intermetallic FePt5 [No. 189] was studied in DFT (r2SCAN), where its 3d-projected local density of states at the Fermi level per eV per iron atom equals 0.35 and its 5d-projected local density of states at the Fermi level per eV per platinum atom equals 0.66.

Fe3RhSb8 [P2/m] was studied in DFT (r2SCAN), where its 3d-projected local density of states at the Fermi level per eV per iron atom equals 0.54, its 4d-projected local density of states at the Fermi level per eV per rhodium atom equals 0.26, its 5s-projected local density of states at the Fermi level per eV per antimony atom equals 0.014 and its 5p-projected local density of states at the Fermi level per eV per antimony atom equals 0.14.

Within DFT (r2SCAN), Ti3C2Bi [No. 194] is found to have a 3d-projected local density of states at the Fermi level per eV per titanium atom of 0.80, a 2p-projected local density of states at the Fermi level per eV per carbon atom of 0.051, a 6s-projected local density of states at the Fermi level per eV per bismuth atom of 0.031 and a 6p-projected local density of states at the Fermi level per eV per bismuth atom of 0.33.

Within DFT (r2SCAN), the strontium indium oxide Sr6In2O [No. 225] is found to have a 4d-projected local density of states at the Fermi level per eV per strontium atom of 0.56, a 5s-projected local density of states at the Fermi level per eV per indium atom of 0.010, a 5p-projected local density of states at the Fermi level per eV per indium atom of 1.30 and a 2p-projected local density of states at the Fermi level per eV per oxygen atom of 0.004.

Within r2SCAN+rVV10, Sn5Se4S [No. 139] is found to have a 5s-projected local density of states at the Fermi level per eV per tin atom of 0.002, a 5p-projected local density of states at the Fermi level per eV per tin atom of 0.015, a 4p-projected local density of states at the Fermi level per eV per selenium atom of 0.004 and a 3p-projected local density of states at the Fermi level per eV per sulfur atom of 0.003.

Within DFT (r2SCAN), intermetallic Ca4Ni3In16 [No. 123] is found to have a 3d-projected local density of states at the Fermi level per eV per calcium atom of 0.36, a 3d-projected local density of states at the Fermi level per eV per nickel atom of 0.40, a 5s-projected local density of states at the Fermi level per eV per indium atom of 0.074 and a 5p-projected local density of states at the Fermi level per eV per indium atom of 0.29.

Within r2SCAN+rVV10, the calcium lanthanum bismuth oxide Ca4La2Bi3O2 [No. 139] is found to have a 3d-projected local density of states at the Fermi level per eV per calcium atom of 0.064, a 5d-projected local density of states at the Fermi level per eV per lanthanum atom of 1.08, a 4f-projected local density of states at the Fermi level per eV per lanthanum atom of 0.12, a 6s-projected local density of states at the Fermi level per eV per bismuth atom of 0.002, a 6p-projected local density of states at the Fermi level per eV per bismuth atom of 0.038 and a 2p-projected local density of states at the Fermi level per eV per oxygen atom of 0.040.

the lanthanum nickel germanide LaNi3Ge2 [No. 194] was studied in DFT (r2SCAN), where its 5d-projected local density of states at the Fermi level per eV per lanthanum atom equals 0.67, its 4f-projected local density of states at the Fermi level per eV per lanthanum atom equals 0.081, its 3d-projected local density of states at the Fermi level per eV per nickel atom equals 0.61, its 4s-projected local density of states at the Fermi level per eV per germanium atom equals 0.034 and its 4p-projected local density of states at the Fermi level per eV per germanium atom equals 0.30.

Within DFT (r2SCAN), Hf2TiAgN [P4/mmm] is found to have a 5d-projected local density of states at the Fermi level per eV per hafnium atom of 0.49, a 3d-projected local density of states at the Fermi level per eV per titanium atom of 0.70, a 4d-projected local density of states at the Fermi level per eV per silver atom of 0.088 and a 2p-projected local density of states at the Fermi level per eV per nitrogen atom of 0.036.

intermetallic Ti2Fe4GaAl [No. 123] was studied in DFT (r2SCAN), where its 3d-projected local density of states at the Fermi level per eV per titanium atom equals 0.20, its 3d-projected local density of states at the Fermi level per eV per iron atom equals 1.02, its 4s-projected local density of states at the Fermi level per eV per gallium atom equals 0.014, its 4p-projected local density of states at the Fermi level per eV per gallium atom equals 0.090 and its 3p-projected local density of states at the Fermi level per eV per aluminum atom equals 0.072.

Within DFT (r2SCAN), intermetallic W2RhPt6 [No. 12] is found to have a 5d-projected local density of states at the Fermi level per eV per tungsten atom of 0.83, a 4d-projected local density of states at the Fermi level per eV per rhodium atom of 0.91 and a 5d-projected local density of states at the Fermi level per eV per platinum atom of 0.60.

Within DFT (r2SCAN), intermetallic LaMg3Pd2 [No. 191] is found to have a 5d-projected local density of states at the Fermi level per eV per lanthanum atom of 1.37, a 4f-projected local density of states at the Fermi level per eV per lanthanum atom of 0.088 and a 4d-projected local density of states at the Fermi level per eV per palladium atom of 0.14.

Within DFT (r2SCAN), intermetallic CaYPd4Ga2 [No. 187] is found to have a 3d-projected local density of states at the Fermi level per eV per calcium atom of 0.31, a 4d-projected local density of states at the Fermi level per eV per yttrium atom of 0.67, a 4d-projected local density of states at the Fermi level per eV per palladium atom of 0.18, a 4s-projected local density of states at the Fermi level per eV per gallium atom of 0.054 and a 4p-projected local density of states at the Fermi level per eV per gallium atom of 0.67.

Within DFT (r2SCAN), Fe3Co4Zn [P4/mmm] is found to have a 3d-projected local density of states at the Fermi level per eV per iron atom of 0.10, a 3d-projected local density of states at the Fermi level per eV per cobalt atom of 0.92 and a 3d-projected local density of states at the Fermi level per eV per zinc atom of 0.055.

intermetallic Au4In3Sn [No. 25] was studied in DFT (r2SCAN), where its 5d-projected local density of states at the Fermi level per eV per gold atom equals 0.070, its 5s-projected local density of states at the Fermi level per eV per indium atom equals 0.11, its 5p-projected local density of states at the Fermi level per eV per indium atom equals 0.31, its 5s-projected local density of states at the Fermi level per eV per tin atom equals 0.086 and its 5p-projected local density of states at the Fermi level per eV per tin atom equals 0.43.

Within DFT (r2SCAN), Y6Pt2Sn [Immm] is found to have a 4d-projected local density of states at the Fermi level per eV per yttrium atom of 0.78, a 5d-projected local density of states at the Fermi level per eV per platinum atom of 0.11, a 5s-projected local density of states at the Fermi level per eV per tin atom of 0.028 and a 5p-projected local density of states at the Fermi level per eV per tin atom of 0.16.